Computed values

Crystal	Space group	Functional	Result
Fe$_{3}$Co$_{2}$Pt$_{4}$Ni	Pmm2	PBEsol	unit-cell volume 127.7 Å³; number of atoms in the cell 10; volume per atom 12.77 Å³
Cu$_{2}$GaAsSe$_{4}$	I$\bar{4}$2m	PBEsol	unit-cell volume 361.7 Å³; number of formula units Z 2; volume per atom 22.61 Å³
SrPd4B	P6/mmm	r2SCAN	unit-cell volume 199.8 Å³; number of formula units Z 2; volume per atom 16.65 Å³
MgZrO3	R-3	r2SCAN	unit-cell volume (hexagonal axes, 30 atoms) 348.3 Å³
Al7N2P2Sb3	R3m	PBEsol	unit-cell volume (hexagonal axes, Z = 3) 863.2 Å³; volume per atom 20.55 Å³
SrCaRu$_{2}$O$_{6}$	Imm2	r2SCAN	unit-cell volume 237.1 Å³; number of formula units Z 2
MgCd2Zn2O5	R3m	PBEsol	unit-cell volume (hexagonal axes) 401.9 Å³; number of atoms in the cell 30
In$_{2}$O$_{3}$ (indium oxide)	C2/m	PET-MAD-S 1.6 (machine-learned potential)	unit-cell volume (Z = 6) 367.1 Å³; volume per atom 12.24 Å³
NiTe2	R-3m	LDA	unit-cell volume (hexagonal axes) 215.4 Å³; number of formula units Z 3
V$_{2}$MoO$_{8}$	P$\bar{3}$m1	r2SCAN+rVV10	unit-cell volume 146.5 Å³; number of atoms in the cell 11
RuPtCu2Al2	Fmm2, orthorhombic	r2SCAN	unit-cell volume (24 atoms) 334.5 Å³
Li$_{3}$AgF$_{4}$	Im$\bar{3}$m	PBEsol	unit-cell volume 164.0 Å³; number of atoms in the cell 16; volume per atom 10.25 Å³
Ga$_{7}$Ti$_{8}$SbO$_{28}$	P1	HSE06	unit-cell volume (Z = 1) 566.7 Å³; volume per atom 12.88 Å³
BiAlPAs	Cc	SOGGA11-X	unit-cell volume 415.2 Å³; number of formula units Z 4
Ba$_{3}$AlAs$_{3}$	Cmce	PET-OMAD-S+D3(BJ) (machine-learned potential)	unit-cell volume (Z = 8) 1705 Å³
CoAu2CuSn4	P3m1	PET-OMat-S (machine-learned potential)	unit-cell volume (8 atoms) 165.8 Å³
W$_{3}$Cr	Pm$\bar{3}$n	PET-OMAD-S (machine-learned potential)	unit-cell volume 118.9 Å³; number of atoms in the cell 8
Ni$_{2}$TeS$_{2}$	Pbcn	r2SCAN+rVV10	unit-cell volume (Z = 4) 324.6 Å³
Cr$_{2}$RuPt	Pmmm	PBEsol	unit-cell volume (4 atoms) 50.93 Å³
NbAsO$_{3}$	Immm	r2SCAN+rVV10	unit-cell volume (Z = 4) 234.6 Å³; volume per atom 11.73 Å³
RhCu$_{2}$Al	F$\bar{4}$3m	MACE-MPA-0 (machine-learned potential)	unit-cell volume 206.7 Å³; number of atoms in the cell 16; volume per atom 12.92 Å³
Ba2SrSn3O9	Cmmm	r2SCAN	unit-cell volume (Z = 2) 415.7 Å³
Ba$_{2}$AuSi	Cmcm	r2SCAN	unit-cell volume (16 atoms) 559.7 Å³; volume per atom 34.98 Å³
Hf$_{3}$Pd$_{2}$In$_{3}$	P$\bar{6}$2m	HSE06	unit-cell volume (Z = 1) 161.0 Å³; volume per atom 20.13 Å³